tetragonal Y₄Ag₃Sn in I4/mmm by r²SCAN => σ_abs/V for a small spherical nanoparticle in water at λ = 400–700 nm 21 μm²/μm³, σ_abs/V for a small spherical nanoparticle in water at λ = 700–1350 nm 7.4 μm²/μm³
orthorhombic HfPd₈Sb₂ in Immm by r²SCAN => σ_abs/V for a small spherical nanoparticle in water at λ = 400–700 nm 15 μm²/μm³, σ_abs/V for a small spherical nanoparticle in water at λ = 700–1350 nm 4.6 μm²/μm³
orthorhombic Ta₄NbRu in Cmmm by r²SCAN => σ_abs/V for a small spherical nanoparticle in water at λ = 400–700 nm 9.7 μm²/μm³, σ_abs/V for a small spherical nanoparticle in water at λ = 700–1350 nm 4.1 μm²/μm³
Sr3Ga4 in Cmcm by r²SCAN => σ_abs/V for a small spherical nanoparticle in water at λ = 400–700 nm 22 μm²/μm³, σ_abs/V for a small spherical nanoparticle in water at λ = 700–1350 nm 5.1 μm²/μm³
TiNb7 in I4/mmm by r²SCAN => σ_abs/V for a small spherical nanoparticle in water at λ = 400–700 nm 14 μm²/μm³, σ_abs/V for a small spherical nanoparticle in water at λ = 700–1350 nm 3.9 μm²/μm³
trigonal ScZr₂N₃ in P-3m1 by r²SCAN => σ_abs/V for a small spherical nanoparticle in water at λ = 400–700 nm 51 μm²/μm³, σ_abs/V for a small spherical nanoparticle in water at λ = 700–1350 nm 2.0 μm²/μm³
orthorhombic Zr₃Rh₂Pd in Cmmm by r²SCAN => σ_abs/V for a small spherical nanoparticle in water at λ = 400–700 nm 21 μm²/μm³, σ_abs/V for a small spherical nanoparticle in water at λ = 700–1350 nm 5.1 μm²/μm³
orthorhombic Y₂Ga₂Al in Immm by r²SCAN => σ_abs/V for a small spherical nanoparticle in water at λ = 400–700 nm 17 μm²/μm³, σ_abs/V for a small spherical nanoparticle in water at λ = 700–1350 nm 5.8 μm²/μm³
tetragonal MoNiRu₂ in P4/mmm by r²SCAN => σ_abs/V for a small spherical nanoparticle in water at λ = 400–700 nm 6.1 μm²/μm³, σ_abs/V for a small spherical nanoparticle in water at λ = 700–1350 nm 2.1 μm²/μm³
orthorhombic Y₄InCBi in Cmcm by r²SCAN => σ_abs/V for a small spherical nanoparticle in water at λ = 400–700 nm 16 μm²/μm³, σ_abs/V for a small spherical nanoparticle in water at λ = 700–1350 nm 5.5 μm²/μm³
monoclinic Pd₂SbTe₂ in C2/m by r²SCAN => σ_abs/V for a small spherical nanoparticle in water at λ = 400–700 nm 15 μm²/μm³, σ_abs/V for a small spherical nanoparticle in water at λ = 700–1350 nm 3.7 μm²/μm³
orthorhombic Cu₃Al in Immm by r²SCAN => σ_abs/V for a small spherical nanoparticle in water at λ = 400–700 nm 23 μm²/μm³, σ_abs/V for a small spherical nanoparticle in water at λ = 700–1350 nm 1.2 μm²/μm³
orthorhombic Ca₃Mg₃Ga₈ in Immm by r²SCAN => σ_abs/V for a small spherical nanoparticle in water at λ = 400–700 nm 10 μm²/μm³, σ_abs/V for a small spherical nanoparticle in water at λ = 700–1350 nm 4.4 μm²/μm³
tetragonal Y₄RuZn₃ in P4/mmm by r²SCAN => σ_abs/V for a small spherical nanoparticle in water at λ = 400–700 nm 17 μm²/μm³, σ_abs/V for a small spherical nanoparticle in water at λ = 700–1350 nm 7.3 μm²/μm³